DFT results

tetragonal Fe<sub>2</sub>Ni<sub>9</sub>Pb (P4/mmm), cell parameters taken from Fe<sub>2</sub>Ni<sub>9</sub>Ge
functional: DFT-PBEsol
shear sound speed (polycrystalline): 3.127 km s⁻¹
Debye temperature (elastic): 473.0 K

rhombohedral CH<sub>3</sub>O<sub>3</sub>PPb (R-3)
functional: r²SCAN+rVV10
energy above the convex hull: 22 meV atom⁻¹
cohesive energy (E<sub>coh</sub>): 4.55 eV atom⁻¹
ρ<sub>calc</sub>: 3.97 g/cm3
heat of formation with spin-orbit effects included: -1.194 eV atom⁻¹

Mn2VGa (Fm-3m)
functional: DFT-PBEsol
shear modulus G: 95 GPa
elastic modulus: 248 GPa

orthorhombic SrZnOSe (Cmc2<sub>1</sub>)
functional: r²SCAN shifted to the HSE06 gap
static index of refraction (electronic only): 2.12
high-frequency dielectric constant: 4.51
589 nm refractive index: 2.21
birefringence in the long-wavelength limit: 0.142
birefringence value (Δn) at λ = 589 nm: 0.178
Abbe's number: 17

2H-WSe<sub>2</sub> (P6<sub>3</sub>/mmc), Ta replacing W adjacent to P replacing Se
functional: DFT-r2SCAN
E<sub>rel</sub> (lowest found at r = 4.14 Å, q = -2, zero at the nearest pair): -0.31 eV
E<sub>rel</sub> (lowest found at r = 4.81 Å, q = -2, zero at the nearest pair): -0.53 eV
E<sub>rel</sub> (lowest found at r = 5.28 Å, q = -2, zero at the nearest pair): -0.32 eV

triclinic C<sub>32</sub>H<sub>30</sub>O<sub>8</sub>S<sub>2</sub> (P-1), pressure: 2 GPa
functional: DFT (LDA)
remark: doubtful
m<sub>e</sub>*: 3.65 m₀

orthorhombic Sr<sub>4</sub>SbNTe (Cmcm), positive charge carriers (holes)
functional: HSE06+SOC
thermopower at 600 K for a doping level of 1e+18 cm⁻³: 545 μV K⁻¹
thermopower at 600 K for a doping level of 1e+19 cm⁻³: 350 μV K⁻¹
thermopower at 600 K for a doping level of 1e+20 cm⁻³: 176 μV K⁻¹
thermopower at 600 K for a doping level of 1e+21 cm⁻³: 68 μV K⁻¹

Y3InO6 (R-3), O vacancy, site 18f at 0.03 0.21 0.4
functional: r²SCAN with HSE06 band edges
remark: further charges may be stable
(2+/+) CTL above the VBM: 2.78 eV
(2+/+) CTL below the CBM: 2.42 eV
(+/0) CTL above the VBM: 3.06 eV
(+/0) CTL below the CBM: 2.14 eV